First-principles data

rock-salt SnAs [Fm-3m], (100) surface, ending in SnAs over SnAs; r2SCAN; change in distance of the outermost As atoms from the slab midplane on relaxation: -0.01 Å; change in distance of the outermost Sn atoms from the slab midplane on relaxation: -0.13 Å